compound & system & method & remark & result \\
\hline
O0.75W0.25 glass & Ce_W, mean over sites & HSE06 hybrid DFT & this method missed its lab check; a learned potential made the glass & vertical level above valence band (charge 0 to -1) 3.61 eV; vertical level below conduction band (charge 0 to -1) 0.21 eV; vertical level above valence band (charge -3 to -2) 1.66 eV; vertical level below conduction band (charge -3 to -2) 2.15 eV \\
Al0.5N0.5 glass & Ti_i, mean over sites & HSE06 hybrid DFT & this method missed its lab check in oxides; a learned potential made the glass & vertical level above valence band (charge +3 to +2) 2.25 eV; vertical level below conduction band (charge +3 to +2) 1.27 eV; vertical level above valence band (charge +2 to +3) 0.42 eV; vertical level below conduction band (charge +2 to +3) 3.10 eV; vertical level above valence band (charge +1 to +2) 1.25 eV; vertical level below conduction band (charge +1 to +2) 2.27 eV \\
O0.6667Si0.3333 glass & F_O, mean over sites & HSE06 hybrid DFT & this method missed its lab check; a learned potential made the glass; HSE06 spreads holes too much in silica; only 3 of 6 sites gave a value & vertical level above valence band (charge +1 to 0) 7.28 eV; vertical level below conduction band (charge +1 to 0) 0.21 eV \\
amorphous ZrO2 & Yb on Zr's site, mean over sites & HSE06 hybrid DFT & this method missed its lab check; a learned potential made the glass; only 1 of 6 sites gave a value & vertical level above valence band (charge -1 to 0) 0.05 eV; vertical level below conduction band (charge -1 to 0) 5.21 eV \\
amorphous HfO2 & interstitial Cl, mean over sites & HSE06 hybrid DFT & this method missed its lab check; a learned potential made the glass & vertical level above valence band (charge +1 to 0) 5.38 eV; vertical level below conduction band (charge +1 to 0) 0.24 eV; vertical level above valence band (charge 0 to -1) 2.86 eV; vertical level below conduction band (charge 0 to -1) 2.73 eV \\
amorphous ZrSiO4 & Bi on Zr's site, mean over sites & HSE06 hybrid DFT & this method missed its lab check; a learned potential made the glass & vertical level above valence band (charge -1 to 0) 0.19 eV; vertical level below conduction band (charge -1 to 0) 5.39 eV; vertical level above valence band (charge -2 to -1) 3.25 eV; vertical level below conduction band (charge -2 to -1) 2.31 eV \\
O0.6667Hf0.1667Si0.1667 glass & B_i, mean over sites & HSE06 hybrid DFT & this method missed its lab check; a learned potential made the glass; often inside a band & vertical level above valence band (charge +1 to +2) 0.31 eV; vertical level below conduction band (charge +1 to +2) 5.63 eV \\
Si–N glass (42.9 at.% Si and 57.1 at.% N) & Zr_Si, mean over sites & HSE06 hybrid DFT & this method missed its lab check in oxides; a learned potential made the glass; often inside a band & vertical level above valence band (charge 0 to -1) 4.20 eV; vertical level below conduction band (charge 0 to -1) 0.02 eV \\
amorphous InGaZnO4 & Cu on Ga's site, mean over sites & HSE06 hybrid DFT & this method missed its lab check; a learned potential made the glass; only 1 of 6 sites gave a value & vertical level above valence band (charge -1 to -2) 4.35 eV; vertical level below conduction band (charge -1 to -2) -1.58 eV \\
O0.6364Zr0.1818Al0.1818 glass & Br_i, mean over sites & HSE06 hybrid DFT & this method missed its lab check; a learned potential made the glass; only 3 of 6 sites gave a value & vertical level above valence band (charge -1 to 0) 0.30 eV; vertical level below conduction band (charge -1 to 0) 4.99 eV \\
O0.6Al0.4 glass & Pd_Al, mean over sites & HSE06 hybrid DFT & this method missed its lab check; a learned potential made the glass & vertical level above valence band (charge -1 to 0) 0.48 eV; vertical level below conduction band (charge -1 to 0) 4.99 eV; vertical level above valence band (charge -2 to -1) 2.00 eV; vertical level below conduction band (charge -2 to -1) 3.46 eV; vertical level above valence band (charge -3 to -2) 3.01 eV; vertical level below conduction band (charge -3 to -2) 2.45 eV \\
O0.625Al0.25Hf0.125 glass & V_O, mean over sites & HSE06 hybrid DFT & this method missed its lab check; a learned potential made the glass; only 4 of 12 sites gave a value & vertical level above valence band (charge 0 to -1) 6.34 eV; vertical level below conduction band (charge 0 to -1) -0.46 eV \\